First-principles data

tetragonal silver(I,III) oxide by GGA-PBEsol → cell volume (Z = 16) 424.1 Å³, volume per atom 13.25 Å³
AsSbSe4 [P1, no. 1] by r2SCAN+rVV10 → cell volume 164.5 Å³, number of formula units Z 1, volume per atom 27.42 Å³
Al4TaTi2 [I4/mmm, no. 139] by r²SCAN → cell volume (14 atoms) 226.4 Å³
Cd3Se4Zn [P-43m, no. 215] by GGA-PBEsol → cell volume 211.8 Å³, number of formula units Z 1
Lu2Na3Nb3O12 [Ia-3d, no. 230] by HSE06 → cell volume (Z = 8) 2365 Å³, volume per atom 14.78 Å³
CuMg6Rh2 [P4_2/mnm, no. 136] by r²SCAN → cell volume (18 atoms) 301.5 Å³
ordered Ga0.2Al0.8P0.8Sb0.2 [R3m, no. 160] by r²SCAN → cell volume (hexagonal axes, 30 atoms) 662.9 Å³
Li4O4Pt [I4/m, no. 87] by HSE06 (remark: doubtful: it relaxed to a cell whose proportions differ from the given one's by over 8%) → cell volume (Z = 2) 184.4 Å³
N7TaW6 [R-3, no. 148] by MACE-MPA-0 (machine-learned potential) → cell volume (hexagonal axes, 42 atoms) 443.6 Å³, volume per atom 10.56 Å³
As4Ir3La2Pd [P-4m2, no. 115] by r²SCAN → cell volume (10 atoms) 189.9 Å³
rubidium hexafluorobismuthate (RbBiF6) [R-3, no. 148] by r²SCAN → cell volume (hexagonal axes, Z = 3) 401.8 Å³
GeSbTa6 [Pm-3, no. 200] by r²SCAN → cell volume 141.5 Å³, number of formula units Z 1
B4Mn3O12Pr [R32, no. 155] by PBE+U → cell volume (hexagonal axes) 644.4 Å³, number of formula units Z 3
CsLaTe2 [R-3m, no. 166] by HSE06 → cell volume (hexagonal axes) 523.4 Å³, number of formula units Z 3
thallium bismuth telluride (TlBiTe2) [R-3m, no. 166] by GGA-PBE → cell volume (hexagonal axes) 435.7 Å³, number of formula units Z 3
Ba2MnNiO6 [P4/mmm, no. 123] by GGA-PBE → cell volume (Z = 1) 124.4 Å³